At the PET-OMat-S (machine-learned potential) level, Ag$_{2}$MnCr$_{2}$S$_{6}$ in No. 12 shows a cell volume per atom of 21 Å^3/atom. At the r2SCAN with spin–orbit coupling level, WMo$_{2}$Te$_{2}$Se$_{4}$ in No. 156 (remark: The undoped crystal's own electrons and holes change the coefficient by 10 μV/K or more up to 10¹⁹ per cm³ at 600 K and up to 10²⁰ at 900 K, and the second set's often at heavier doping and lower temperature too. Those values, of which some even have their sign reversed, hang on the gap, and on giving electrons and holes the same relaxation time. r2SCAN usually makes a gap too narrow. HSE06 gives these bands a gap of 0.69 eV) shows an intrinsic S$_{aa}$(300 K) of -244 uV/K, an intrinsic S$_{aa}$(600 K) of -160 uV/K and an intrinsic S$_{aa}$(900 K) of -139 uV/K.